{"compound": "ZnBe3Te4", "space_group": "I212121", "method": "r2SCAN", "conventional cell volume [Å³]": 769.3, "number of atoms in the cell": 32}
{"compound": "LiSbSr", "space_group": "Pnma", "method": "r2SCAN", "conventional cell volume [Å³]": 330.2, "number of formula units Z": 4, "volume per atom [Å³]": 27.52}
{"compound": "Ni4S", "space_group": "P-421c", "method": "SevenNet-l3i5 (machine-learned potential)", "conventional cell volume (10 atoms) [Å³]": 112.0, "volume per atom [Å³]": 11.20}
{"compound": "RbNa2F3", "space_group": "Immm", "method": "CAM-B3LYP", "conventional cell volume [Å³]": 192.4, "number of atoms in the cell": 12, "volume per atom [Å³]": 16.03}
{"compound": "K2LiTiCl6", "space_group": "P-3m1", "method": "PBEsol", "conventional cell volume [Å³]": 242.9, "number of atoms in the cell": 10}
{"compound": "ordered SnPbS1.5Se0.5", "space_group": "Pmmm", "method": "r2SCAN", "conventional cell volume (8 atoms) [Å³]": 210.6}
{"compound": "Ba3Zr2SnO9", "space_group": "P4/mmm", "method": "PBE", "conventional cell volume [Å³]": 225.5, "number of atoms in the cell": 15, "volume per atom [Å³]": 15.03}
{"compound": "NdPt2Si2", "space_group": "P4/nmm", "method": "r2SCAN", "conventional cell volume (10 atoms) [Å³]": 177.8}
{"compound": "MgSrTe2", "space_group": "P4/mmm", "method": "PBEsol", "conventional cell volume (4 atoms) [Å³]": 126.7, "volume per atom [Å³]": 31.68}
{"compound": "cubic scandium nitride", "method": "PET-MAD-S 1.6 (machine-learned potential)", "conventional cell volume (8 atoms) [Å³]": 89.81, "volume per atom [Å³]": 11.23}
{"compound": "CsS6Se2TaW3", "space_group": "P63/mmc", "method": "r²SCAN+rVV10", "conventional cell volume (Z = 2) [Å³]": 652.1}
{"compound": "AlCd2Ir21", "space_group": "Immm", "method": "PET-MAD-S 1.6 (machine-learned potential)", "conventional cell volume (Z = 2) [Å³]": 695.2}
{"compound": "ordered NiTe1.5Se0.5", "space_group": "C2/m", "method": "r²SCAN+rVV10", "conventional cell volume (24 atoms) [Å³]": 517.0}
{"compound": "C3TaTiW", "space_group": "Imm2", "method": "r2SCAN", "conventional cell volume (Z = 2) [Å³]": 126.0}
{"compound": "Ge2SbScSe5", "space_group": "P3m1", "method": "rev-vdW-DF2", "conventional cell volume [Å³]": 217.1, "number of atoms in the cell": 9, "volume per atom [Å³]": 24.13}
{"compound": "SnC2N4", "space_group": "Pn-3m", "method": "PBEsol", "conventional cell volume (Z = 2) [Å³]": 387.8}